Within DFT (r2SCAN), Ba₆Mn₅O₁₅ (R32, no. 155) is found to have a mean-field transition temperature TMF of 447 K, a θCW of -454 K and a minimum magnon velocity v_min of 3.0 km/s.
SnMo(PO₄)₂ (C2/m, no. 12) was studied in r²SCAN+U, where its mean-field transition temperature TMF equals 27 K and its θCW equals -33 K.
Cu₂VO₅ (Pnnm, no. 58) was studied in DFT (r2SCAN), where its mean-field transition temperature TMF equals 142 K, its θCW equals -93 K and its minimum magnon velocity v_min equals 13 km/s.
Within DFT (r2SCAN), K₃LiOs₂O₉ (P6₃/mmc, no. 194) is found to have a mean-field transition temperature TMF of 501 K, a θCW of 501 K and a magnon bandwidth of 552 meV.
Within r²SCAN+U, BaCr₂PaO₈ (P1̄, no. 2) is found to have a mean-field transition temperature TMF of 27 K, a θCW of 25 K and a magnon bandwidth of 21 meV.
Within DFT (r2SCAN), Sc5AlSb2 (I4/mcm) is found to have a mean-field transition temperature TMF of 618 K, a θCW of 587 K and a magnon bandwidth of 918 meV.
Within DFT (r2SCAN), Na₂Tl₃OsO₆ (C2/m, no. 12) is found to have a mean-field transition temperature TMF of 243 K, a θCW of 243 K and a magnon bandwidth of 235 meV.
InCrS₂ (Cm, no. 8) was studied in DFT (r2SCAN), where its mean-field transition temperature TMF equals 242 K, its magnon bandwidth equals 52 meV and its spin-wave velocity along the fastest direction equals 13 km/s.
RbPdH2F8 (P-1) was studied in DFT (r2SCAN), where its mean-field transition temperature TMF equals 25 K, its θCW equals 25 K and its magnon bandwidth equals 34 meV.
Na₂Cu₃(SeO₃)₄·4H₂O (P2₁/c, no. 14) was studied in r²SCAN+U, where its mean-field transition temperature TMF equals 26 K, its θCW equals -32 K, its magnon bandwidth equals 16 meV, its spin-wave velocity along the fastest direction equals 5.1 km/s and its minimum magnon velocity v_min equals 0.79 km/s.
Ba₄LuRe₂O₁₂ (R3̄m, no. 166) was studied in DFT (r2SCAN), where its mean-field transition temperature TMF equals 186 K, its θCW equals 186 K and its magnon bandwidth equals 313 meV.
Within DFT (r2SCAN), NiRh₃Ga (Cmcm, no. 63) is found to have a mean-field transition temperature TMF of 299 K.
Within DFT (r2SCAN), LaFeP (P4/nmm, no. 129) (remark: The state that began with all its spins parallel has moments of quite other sizes, and lies 63 meV per spin above this order in r2SCAN+rVV10, which is far less than in the model. So its spins don't follow the model, and none of these values can be relied on) is found to have a mean-field transition temperature TMF of 518 K, a θCW of -1010 K, a magnon bandwidth of 270 meV and a spin-wave velocity along the fastest direction of 96 km/s.
Within r²SCAN+rVV10, MnOSe (Pnma, no. 62) is found to have a mean-field transition temperature TMF of 323 K and a θCW of 79 K.
Sr₂FeSnO₆ (Fm3̄m, no. 225) was studied in DFT (r2SCAN), where its mean-field transition temperature TMF equals 466 K, its θCW equals 466 K and its magnon bandwidth equals 90 meV.
ZrCoGe (P4/nmm, no. 129) was studied in DFT (r2SCAN), where its mean-field transition temperature TMF equals 253 K, its θCW equals 253 K and its magnon bandwidth equals 326 meV.
Within r²SCAN+rVV10, FeC₄PH₁₂Br₄ (F4̄3m, no. 216) is found to have a mean-field transition temperature TMF of 29 K, a θCW of -88 K, a magnon bandwidth of 6.1 meV and a spin-wave velocity along the fastest direction of 5.1 km/s.
Within DFT (r2SCAN), Sc₁₀Sn₃As₃ (P6̄2m, no. 189) is found to have a mean-field transition temperature TMF of 76 K, a θCW of 48 K and a spin-wave velocity along the fastest direction of 40 km/s.
Within r²SCAN+U, KCoB₄O₆F₃ (P2₁/c, no. 14) is found to have a mean-field transition temperature TMF of 1.3 K and a θCW of 1.3 K.
Within r²SCAN+U, FrCoAlF₆ (Imma, no. 74) is found to have a mean-field transition temperature TMF of 36 K, a θCW of -36 K, a magnon bandwidth of 6.2 meV, a spin-wave velocity along the fastest direction of 3.4 km/s and a minimum magnon velocity v_min of 0.56 km/s.
double perovskite Ba₂CaOsO₆ was studied in DFT (r2SCAN), where its mean-field transition temperature TMF equals 148 K, its θCW equals 148 K and its magnon bandwidth equals 80 meV. Measurements on Ba2CaOsO6 (Fm-3m) find a Curie-Weiss temperature of -156 K (double perovskite).
Na₃MgRu₂O₆ (P1̄, no. 2) was studied in DFT (r2SCAN), where its mean-field transition temperature TMF equals 256 K and its θCW equals 223 K.
MgFeTiO₄ (P4₁, no. 76) was studied in r²SCAN+U, where its mean-field transition temperature TMF equals 42 K and its θCW equals 42 K.
Cs₃AgMn₂Br₈ (P3̄m1, no. 164) was studied in r²SCAN+U+rVV10, where its mean-field transition temperature TMF equals 4.6 K, its θCW equals -14 K and its magnon bandwidth equals 0.81 meV.